DFT results

formula  symmetry  system  theory  remark  result
AlGaIn3N5  R3m  -3% biaxial strain in the (10-10) plane  HSE06  -  calculated minimum direct band gap 1.353 eV; ΔE vs. the undeformed cell 23.99 meV atom⁻¹; mean biaxial stress (tension positive) -9.556 GPa
EuNaK2Cl6  R-3m  -  r2SCAN+rVV10  -  effective mass of electrons in the (001) plane 8.2 m_e; c-axis electron effective mass 4.0 m_e
GaInNAs  Pm  -  HSE06  doubtful: it includes the strain energy of another functional's geometry  ΔHf 0.0 eV atom⁻¹
TaLaCa2Se6  R-3  -  PBEsol  -  hole effective mass (harmonic mean over directions) 0.292 m_e; VRH shear modulus G 23.20 GPa; VRH-averaged elastic modulus E 60.90 GPa; elastic stiffness c11 82.51 GPa; elastic stiffness c12 37.29 GPa
MnHf3N4  I4/mmm  -  r2SCAN + SOC  -  MCA constant 0.095 MJ/m³; magnetocrystalline energy 0.054 meV per magnetic atom
InAlBSb3  P3m1  -  HSE06  -  lowest ω_opt(Γ) (< 0 if imaginary) 38.18 cm-1
Ti2Ca2BaH14  I4/mmm  -  r2SCAN  -  energy above the convex hull 0.0 meV atom⁻¹; atomisation energy per atom 3.12 eV atom⁻¹; D_calc 2.96 g/cm³
ZrCoRbS3  P21/m  -  r2SCAN  -  average electron effective mass 0.76 m_e
pyrite-type CdS2  -  hydrogen interstitial defect (H_i), in the growth that favours it most  r2SCAN with HSE06 band edges  -  defect formation energy ΔHD,q (q = +1, EF = EV) 1.02 eV; defect formation energy ΔHD,q (q = -1, EF = EV) 2.07 eV
C3H16Cd2N2O14S3  P-1  -  r2SCAN+rVV10 shifted to the HSE06 gap  -  long-wavelength index of refraction 1.61; electronic dielectric constant 2.59; 589 nm refractive index 1.62; long-wavelength Δn 0.013; birefringence at 589 nm 0.013; V-number 77
Au2ZnSb  R-3m  -  r2SCAN  -  spectral reflectance R(λ) at 450 nm 78 %; spectral reflectance R(λ) at 550 nm 79 %; spectral reflectance R(λ) at 633 nm 78 %; spectral reflectance R(λ) at 650 nm 78 %
GaInSc4C2  P-6m2  -  r2SCAN  -  ε1 at 633 nm -0.46; imaginary part of the relative permittivity at 633 nm 13